Simulation summary

1. AuNaTe (P6$_3$/mmc): r2SCAN shear modulus (Hill average) 12.76 GPa, Young's modulus (Hill average) 34.21 GPa, elastic constant C11 103.8 GPa, elastic constant C12 66.77 GPa, elastic constant C13 11.24 GPa, elastic constant C33 28.55 GPa
2. ScSmGe (I4/mmm): MACE-MPA-0 (machine-learned potential) shear modulus (Hill average) 38.27 GPa, Young's modulus (Hill average) 94.44 GPa, elastic constant C11 99.66 GPa, elastic constant C12 42.95 GPa, elastic constant C13 32.47 GPa, elastic constant C33 117.1 GPa
3. CdBeSi$_2$As$_4$ (I$\bar{4}$): MACE-MPA-0 (machine-learned potential) shear modulus (Hill average) 30.17 GPa, Young's modulus (Hill average) 79.20 GPa, elastic constant C11 101.9 GPa, elastic constant C12 56.34 GPa, elastic constant C13 55.74 GPa, elastic constant C33 95.11 GPa
4. Ag$_5$Si (P$\bar{6}$2m): MACE-MPA-0 (machine-learned potential) shear modulus (Hill average) 18.51 GPa, Young's modulus (Hill average) 51.64 GPa, elastic constant C11 101.3 GPa, elastic constant C12 72.88 GPa, elastic constant C13 65.53 GPa, elastic constant C33 130.6 GPa
5. MgCdO2 (R3m): PBEsol shear modulus (Hill average) 27.95 GPa, Young's modulus (Hill average) 77.14 GPa, elastic constant C11 147.6 GPa, elastic constant C12 77.96 GPa, elastic constant C13 79.76 GPa
6. Ge$_3$HfO$_8$ (C2/m): PBEsol shear modulus (Hill average) 120.2 GPa, Young's modulus (Hill average) 306.7 GPa, Poisson's ratio (Hill average) 0.276, longitudinal speed of sound in a polycrystal 7.367 km/s, transverse speed of sound in a polycrystal 4.100 km/s
7. TaHf$_3$C$_4$ (Pm$\bar{3}$m): PET-MAD-S 1.6 (machine-learned potential) shear modulus (Hill average) 170.2 GPa, Young's modulus (Hill average) 411.5 GPa, elastic constant C11 539.1 GPa, elastic constant C12 84.16 GPa, elastic constant C44 139.9 GPa, Poisson's ratio (Hill average) 0.209
8. Al2GeO5 (Cmcm): MACE-MPA-0 (machine-learned potential) shear modulus (Hill average) 96.17 GPa, Young's modulus (Hill average) 246.0 GPa, Poisson's ratio (Hill average) 0.279, longitudinal speed of sound in a polycrystal 8.630 km/s, transverse speed of sound in a polycrystal 4.777 km/s, elastic Debye temperature 731.2 K
9. Cd$_4$PbS$_5$ (I4/mmm): PET-MAD-S 1.6 (machine-learned potential) shear modulus (Hill average) 32.85 GPa, Young's modulus (Hill average) 85.21 GPa, elastic constant C11 106.5 GPa, elastic constant C12 51.27 GPa, elastic constant C13 46.99 GPa, elastic constant C33 126.8 GPa
10. BiNaRb$_2$ (P6$_3$/mmc): PET-MAD-S 1.6 (machine-learned potential) shear modulus (Hill average) 8.88 GPa, Young's modulus (Hill average) 21.00 GPa, elastic constant C11 26.47 GPa, elastic constant C12 5.94 GPa, elastic constant C13 4.64 GPa, elastic constant C33 17.93 GPa
11. SnSrTeO$_6$ (P312): PET-OMAD-S (machine-learned potential) shear modulus (Hill average) 43.25 GPa, Young's modulus (Hill average) 111.8 GPa, elastic constant C11 203.7 GPa, elastic constant C12 98.91 GPa, elastic constant C13 49.92 GPa, elastic constant C33 91.48 GPa
12. CuHgCa$_2$P$_2$ (P$\bar{6}$m2): PET-MAD-S 1.6 (machine-learned potential) shear modulus (Hill average) 24.90 GPa, Young's modulus (Hill average) 65.95 GPa, elastic constant C11 109.4 GPa, elastic constant C12 68.03 GPa, elastic constant C13 40.79 GPa, elastic constant C33 71.50 GPa